Computed values

Crystal & Space group & Method & Result \\
\hline
AsPO5 & P212121 & r²SCAN & electron Frohlich coupling 1.84; electron polaron binding 164 meV; electron polaron mass 0.74 m_e; hole Frohlich coupling 7.22; mean longitudinal polar phonon 87 meV \\
Sr$_3$SF$_3$ & R$\bar{3}$ & r²SCAN & electron Frohlich coupling 3.16; electron polaron binding 125 meV; electron polaron mass 2.9 m_e; hole Frohlich coupling 6.79; mean longitudinal polar phonon 38 meV \\
Mg$_2$Ga$_2$Se$_3$S$_2$ & P$\bar{3}$m1 & r²SCAN+rVV10 and r²SCAN & electron Frohlich coupling 0.601; electron polaron binding 21 meV; electron polaron mass 0.19 m_e; mean longitudinal polar phonon 35 meV \\
La2O(CN2)2 & C2/c & r²SCAN & electron Frohlich coupling 3.30; electron polaron binding 184 meV; electron polaron mass 3.2 m_e; mean longitudinal polar phonon 53 meV \\
ZrSnO$_4$ & C2/c & r²SCAN & electron Frohlich coupling 1.88; electron polaron binding 136 meV; electron polaron mass 0.88 m_e; hole Frohlich coupling 4.07; hole polaron binding 303 meV; hole polaron mass 8.3 m_e \\
Bi$_2$MgF$_{12}$ & P$\bar{1}$ & r²SCAN+rVV10 and r²SCAN & electron Frohlich coupling 4.19; electron polaron binding 184 meV; electron polaron mass 2.6 m_e; hole Frohlich coupling 13.7; mean longitudinal polar phonon 41 meV \\
bixbyite La$_2$O$_3$ & - & r²SCAN & electron Frohlich coupling 2.36; electron polaron binding 156 meV; electron polaron mass 1.1 m_e; hole Frohlich coupling 4.23; hole polaron binding 288 meV; hole polaron mass 6.2 m_e \\
InNbF$_6$ & R$\bar{3}$ & r²SCAN & electron Frohlich coupling 18.7; hole Frohlich coupling 10.1; mean longitudinal polar phonon 26 meV \\
Bi$_3$InS$_6$ & Cmc2$_1$ & r²SCAN+rVV10 and r²SCAN & electron Frohlich coupling 1.65; electron polaron binding 41 meV; electron polaron mass 0.98 m_e; mean longitudinal polar phonon 24 meV \\
ZnS & P3m1 & r²SCAN & electron Frohlich coupling 0.530; electron polaron binding 23 meV; electron polaron mass 0.21 m_e \\
LaRhO$_3$ & Pnma & r²SCAN & electron Frohlich coupling 1.83; electron polaron binding 79 meV; electron polaron mass 3.2 m_e; hole Frohlich coupling 1.44; hole polaron binding 62 meV; hole polaron mass 2.5 m_e \\
anti-Ruddlesden-Popper Ca$_4$P$_2$O & - & r²SCAN & electron Frohlich coupling 1.31; electron polaron binding 51 meV; electron polaron mass 0.42 m_e; hole Frohlich coupling 2.01; hole polaron binding 78 meV; hole polaron mass 1.3 m_e \\
Ba2Cu2ThS5 & C2/m & r²SCAN & electron Frohlich coupling 1.59; electron polaron binding 45 meV; electron polaron mass 0.82 m_e; hole Frohlich coupling 2.11; hole polaron binding 60 meV \\
MoO3 & P63 & r²SCAN & electron Frohlich coupling 1.63; electron polaron binding 140 meV; electron polaron mass 1.6 m_e; hole Frohlich coupling 3.33; mean longitudinal polar phonon 84 meV \\
CaScO(AsO$_4$) & C2/c & r²SCAN & electron Frohlich coupling 2.51; electron polaron binding 159 meV; electron polaron mass 0.85 m_e; mean longitudinal polar phonon 61 meV \\
YAlO$_3$ & Imma & r²SCAN & electron Frohlich coupling 2.57; electron polaron binding 197 meV; electron polaron mass 1.4 m_e; mean longitudinal polar phonon 74 meV \\
YScCF$_2$ & P3m1 & r²SCAN & electron Frohlich coupling 1.56; electron polaron binding 102 meV; electron polaron mass 0.90 m_e; mean longitudinal polar phonon 64 meV \\
Rb$_2$Te$_5$ & C2/m & r²SCAN+rVV10 and r²SCAN & electron Frohlich coupling 0.793; electron polaron binding 11 meV; electron polaron mass 0.24 m_e; hole Frohlich coupling 0.698; hole polaron binding 9.6 meV; hole polaron mass 0.39 m_e \\
alpha-Y$_2$Si$_2$O$_7$ & P$\bar{1}$ & r²SCAN & electron Frohlich coupling 2.95; electron polaron binding 184 meV; electron polaron mass 1.2 m_e; hole Frohlich coupling 14.2; mean longitudinal polar phonon 60 meV \\
Pb$_2$ZrTiO$_6$ & P4mm & r²SCAN & electron Frohlich coupling 3.29; electron polaron binding 186 meV; electron polaron mass 3.2 m_e; hole Frohlich coupling 2.12; hole polaron binding 118 meV; hole polaron mass 0.92 m_e \\
SrSnO$_3$ & R$\bar{3}$c & r²SCAN & electron Frohlich coupling 1.90; electron polaron binding 108 meV; electron polaron mass 0.49 m_e; hole Frohlich coupling 4.47; hole polaron binding 264 meV; mean longitudinal polar phonon 55 meV \\
BaMgSbF & P4/nmm & r²SCAN+rVV10 and r²SCAN & electron Frohlich coupling 1.29; electron polaron binding 34 meV; electron polaron mass 0.45 m_e; mean longitudinal polar phonon 26 meV \\
SrBi$_6$V$_4$O$_{20}$ & P$\bar{1}$ & r²SCAN & electron Frohlich coupling 5.22; electron polaron binding 255 meV; hole Frohlich coupling 6.46; mean longitudinal polar phonon 45 meV \\
SrBi$_3$CuS$_6$ & Pmc2$_1$ & r²SCAN & electron Frohlich coupling 1.35; electron polaron binding 34 meV; electron polaron mass 0.55 m_e; mean longitudinal polar phonon 25 meV \\
ZrSnS$_4$ & C2/m & r²SCAN+rVV10 and r²SCAN & electron Frohlich coupling 1.34; electron polaron binding 43 meV; electron polaron mass 0.59 m_e; hole Frohlich coupling 2.24; hole polaron binding 79 meV; mean longitudinal polar phonon 32 meV \\
Zn$_4$V$_2$O$_9$ & P$\bar{3}$c1 & r²SCAN & electron Frohlich coupling 2.38; electron polaron binding 153 meV \\
SiO2 & I-43m & r²SCAN & electron Frohlich coupling 1.95; electron polaron binding 208 meV; electron polaron mass 0.91 m_e; hole Frohlich coupling 6.31; mean longitudinal polar phonon 104 meV \\
Ruddlesden–Popper Sr$_3$Ti$_2$O$_7$ & - & r²SCAN & electron Frohlich coupling 2.48; electron polaron binding 200 meV; electron polaron mass 1.6 m_e; hole Frohlich coupling 3.66; hole polaron binding 306 meV \\
YBiSe$_3$ & R3m & r²SCAN+rVV10 and r²SCAN & electron Frohlich coupling 1.08; electron polaron binding 21 meV; electron polaron mass 0.43 m_e; hole Frohlich coupling 2.09; hole polaron binding 41 meV; mean longitudinal polar phonon 19 meV \\
IrSb$_3$ & Im$\bar{3}$ & r²SCAN & electron Frohlich coupling 0.113; electron polaron binding 2.4 meV; electron polaron mass 0.15 m_e; hole Frohlich coupling 0.066; hole polaron binding 1.4 meV; hole polaron mass 0.052 m_e \\
KLiTe & P4/nmm & r²SCAN+rVV10 and r²SCAN & electron Frohlich coupling 1.38; electron polaron binding 35 meV; electron polaron mass 0.34 m_e; mean longitudinal polar phonon 25 meV \\
CsK$_2$AuO$_2$ & Pnma & r²SCAN & electron Frohlich coupling 5.34; electron polaron binding 157 meV; hole Frohlich coupling 13.6; mean longitudinal polar phonon 27 meV \\